{"compound": "Zn2Ti3O8", "space_group": "P4332", "system": "O vacancy, site 24e at 0.11 0.14 0.39, in the growth that favours it most", "method": "r2SCAN with HSE06 band edges", "remark": "further charges may be stable", "defect formation enthalpy with the Fermi energy at midgap [eV]": -0.42}